rSCAN predicts that tetragonal Os2PO5 (space group I41/amd, tetragonal) has a calculated band gap Eg of 0.0 eV.
HSE06 gives monoclinic Ba2Ag3In (space group Cm, monoclinic) (remark: doubtful: it includes the strain energy of another functional's geometry) an E_form of -0.3 eV atom⁻¹.
r2SCAN gives orthorhombic La2Co4Ge3As (space group Amm2, orthorhombic) (at the lattice parameters of La2Co4Sb3As) a near-Fermi-level density of states (DOS, window half-width ≈ 0.2 eV) of 0.644 states/eV per atom, a near-EF spin polarization of -8.93 % and a largest local spin magnetic moment μ_spin of 1.196 μ_B.
r²SCAN+rVV10 predicts that a Mn-on-Sn substitution in 1T-tin(IV) sulfide (1 out of 9) has a lattice parameter a of 3.631 angstrom, a lattice parameter c of 5.954 angstrom, an average distance from the dopant site to its 6 nearest neighbors of 2.402 angstrom and a relative change in volume per atom of -1.779 %.
r2SCAN predicts that orthorhombic TiPd3In2 (space group Cmmm, orthorhombic) has a DOS(EF) of 0.37 per eV per atom.
r²SCAN and r²SCAN+rVV10 gives tetragonal AgInSnTe4 (space group I-4, tetragonal) a highest linear electro-optical (Pockels) coefficient of 11.5 pm/V, a largest EO figure of merit n³r of 398 pm/V and a maximum electro-optic figure of merit n³r/ε (ε along the field) of 30.3 pm/V.
r2SCAN gives tetragonal K2NbOF5 (space group I4, tetragonal) a K 3p electron count per atom (filled states) of 6.0, a mean energy of the filled potassium 3p states measured from the valence band edge of -10.04 eV, a Nb 4d electron count per atom (filled states) of 2.4, a mean energy of the filled niobium 4d states measured from the valence band edge of -3.02 eV, an O 2p electron count per atom (filled states) of 4.8 and a mean energy of the filled oxygen 2p states measured from the valence band edge of -0.35 eV.
r²SCAN with spin–orbit coupling predicts that open-framework silicon (Si24) (remark: The undoped crystal's own electrons and holes change the coefficient by 10 μV/K or more up to 10¹⁹ per cm³ at 900 K, and the second set's often at heavier doping and lower temperature too. Those values hang on the gap, and on giving electrons and holes the same relaxation time. r2SCAN usually makes a gap too narrow. HSE06 gives these bands a gap of 1.03 eV) has an intrinsic Seebeck coefficient at 600 K with DOS scattering of 379 uV/K and an intrinsic Seebeck coefficient at 900 K with DOS scattering of 244 uV/K.
r2SCAN gives monoclinic BaBiZnF7 (space group P21/c, monoclinic) an electron effective mass in a direction tilted 3 degrees from the a axis of 1.3 m₀, a conduction-band effective mass along b of 2.7 m₀ and an electron effective mass at 3° from c* of 7.0 m₀.
r2SCAN predicts that orthorhombic La4AuGaO (space group Cmcm, orthorhombic) has an interband contribution to ε2 at 0.5 eV of 46, an interband contribution to ε2 at 0.75 eV of 41, an interband contribution to ε2 at 1 eV of 36, an interband contribution to ε2 at 1.25 eV of 34, an interband contribution to ε2 at 1.5 eV of 24 and an interband contribution to ε2 at 2 eV of 17.
r2SCAN predicts that trigonal La2Ga6Sn (space group P-3m1, trigonal) has a La 5d electron count per atom (filled states) of 2.2, a La 5d-band center vs. EF (occupied states) of -2.59 eV, a La 4f electron count per atom (filled states) of 0.2, a La 4f-band center vs. EF (occupied states) of -1.56 eV, a Ga 4s electron count per atom (filled states) of 1.1 and a Ga 4s-band center vs. EF (occupied states) of -6.33 eV.
r²SCAN+rVV10 gives monoclinic C6H4N2O7 (space group P21, monoclinic) a hull distance of 500 meV per atom, a cohesive energy of 4.90 eV atom⁻¹ and a ρ of 2.05 g/cm³.
PBEsol predicts that trigonal Rb2CuMnCl6 (space group P-3m1, trigonal) has a net magnetic moment μ of 0.4 μB/atom.
r²SCAN+D4 gives orthorhombic Hf2GeTe2 (space group Pnma, orthorhombic) a net magnetic moment μ of 0.0 μB/atom.
r2SCAN predicts that Cu9Ga2Al (space group P4/mmm) has an interband contribution to ε2 at 3 eV of 8.4 and an interband contribution to ε2 at 5 eV of 7.0.
rVV10 predicts that monoclinic TlHgFCl2 (space group P21/m, monoclinic) has an electron effective mass of 0.81 m₀.
r²SCAN+U+rVV10 gives monoclinic Co5MnO12 (space group C2/m, monoclinic) an average spin moment ms per Mn site including the moments it induces of 3 μ_B.
r²SCAN+rVV10 predicts that monoclinic SrY4Se5 (space group C2/m, monoclinic) has a DOS(EF) of 0.40 per eV per atom.
r2SCAN predicts that GdBiO2S (space group P3m1) has a net magnetic moment μ of 0.0 μB/atom.
HSE06 gives Tl2CdRuO6 (space group R3) a calculated band gap Eg of 0.0 eV.
r²SCAN+rVV10 gives C6H4CuN2O10 (space group C2/c) a hole effective mass mh* at 7° from the (100) normal of 1.8 m₀.
r²SCAN with spin–orbit coupling gives LiLuOSe (space group P4/nmm) a spin splitting of the valence band of 0.00 meV, a spin-splitting parameter α of the valence band of 0.00 eV Å, a conduction band spin-splitting energy of 0.00 meV and a k-linear conduction-band spin-splitting coefficient of 0.00 eV Å.
r2SCAN predicts that hexagonal Hf6FeBi2 (space group P-62m, hexagonal) has a Bi 6p electron count per atom (filled states) of 3.6 and a Bi 6p-band center vs. EF (occupied states) of -3.88 eV.
r²SCAN+rVV10 gives monoclinic LaCuSnSe3 (space group P21/m, monoclinic) a G of 21.6 GPa, an E-modulus of 55.9 GPa, a Poisson's ratio σ of 0.29, a ρ of 5.96 g/cm³, an incompressibility K of 38.3 GPa and an elastic anisotropy (universal index) of 3.3.